{"compound": "P42/mnm RuO2(110) on Fm-3m ThGe(100)", "method": "r2SCAN+rVV10", "W_sep [J m-2]": 4.39, "minimum distance across the interface d_min [Å]": 2.22, "Φ(RuO2) − Φ(ThGe) [eV]": 1.67}
{"compound": "hexagonal NdGa2(10-12) with a hexagonal YB2(11-20) overlayer", "method": "r2SCAN+rVV10", "W_sep [J m-2]": 2.22, "minimum distance across the interface d_min [Å]": 2.00, "Φ(YB2) − Φ(NdGa2) [eV]": -1.19}
{"compound": "hexagonal BeO(0001)A with a cubic LaRh2(111) overlayer", "method": "r2SCAN+rVV10", "remark": "this method failed a lab check: work of separation", "W_sep [J m-2]": 2.21}
{"compound": "hexagonal MnTe(10-10) with an orthorhombic ZrGe(001) overlayer", "method": "r2SCAN+rVV10", "remark": "this method failed a lab check: work of separation", "W_sep [J m-2]": 0.974}
{"compound": "rhombohedral NiS(11-20) with a tetragonal Ti3Ge(100) overlayer", "method": "r2SCAN+rVV10", "W_sep [J m-2]": 3.73, "minimum distance across the interface d_min [Å]": 2.29, "Φ(Ti3Ge) − Φ(NiS) [eV]": -2.01}
{"compound": "orthorhombic P2O5(100) with a SiO2(100) (I-42d) overlayer", "method": "r2SCAN+rVV10", "W_sep [J m-2]": 0.66, "minimum distance across the interface d_min [Å]": 1.66, "interface dipole potential [eV]": -2.74}
{"compound": "Immm Na2PtO2(011) on R-3c Al2O3(01-12)", "method": "r2SCAN+rVV10", "W_sep [J m-2]": 0.764, "minimum distance across the interface d_min [Å]": 1.87, "interface dipole potential [eV]": -2.18}
{"compound": "cubic Y2O3(110) with a rhombohedral LaAlO3(11-20) overlayer", "method": "r2SCAN+rVV10", "W_sep [J m-2]": 1.54, "minimum distance across the interface d_min [Å]": 2.19, "interface dipole potential [eV]": 1.88}
{"compound": "trigonal Hf2N2S(01-11) with a trigonal MgBr2(0001) overlayer", "method": "r2SCAN+rVV10", "W_sep [J m-2]": 0.276, "minimum distance across the interface d_min [Å]": 3.29, "interface dipole potential [eV]": -0.423}
{"compound": "cubic TaN(100) with a monoclinic Ni3Sn4(001) overlayer", "method": "r2SCAN+rVV10", "W_sep [J m-2]": 1.97, "minimum distance across the interface d_min [Å]": 1.99, "Φ(Ni3Sn4) − Φ(TaN) [eV]": 1.33}
{"compound": "cubic SrF2(110) with a monoclinic Li3TaO4(001) overlayer", "method": "r2SCAN+rVV10", "W_sep [J m-2]": 0.92, "minimum distance across the interface d_min [Å]": 1.93, "interface dipole potential [eV]": 1.67}
{"compound": "Ru(0001)/Hf-terminated SrHfO3(010) (orthorhombic perovskite structure) interface", "method": "r2SCAN+rVV10", "remark": "this method failed a lab check: a work of adhesion's change between two substrates", "W_sep [J m-2]": 1.68, "adhesion energy W_ad (capped at twice the metal's surface energy) [J m-2]": 1.68, "wetting angle [°]": 119}
{"compound": "hexagonal AlN(11-20) with an orthorhombic SrSn(010) overlayer, fit 2", "method": "r2SCAN+rVV10", "remark": "this method failed a lab check: work of separation", "W_sep [J m-2]": 0.743}
{"compound": "Pt(111)/KTaO3(110) (cubic perovskite structure) interface", "method": "r2SCAN+rVV10", "remark": "this method failed a lab check: a work of adhesion's change between two substrates", "W_sep [J m-2]": 0.940, "adhesion energy W_ad (capped at twice the metal's surface energy) [J m-2]": 0.945, "wetting angle [°]": 123}
{"compound": "trigonal Ho2O2Se(0001) with a hexagonal ZnO(0001)A overlayer", "method": "r2SCAN+rVV10", "W_sep [J m-2]": 2.06, "minimum distance across the interface d_min [Å]": 2.00, "interface dipole potential [eV]": 1.07}
{"compound": "cubic ZrC(100) with a cubic PaN(100) overlayer", "method": "r2SCAN+rVV10", "W_sep [J m-2]": 3.93, "minimum distance across the interface d_min [Å]": 2.43, "Φ(PaN) − Φ(ZrC) [eV]": -0.879}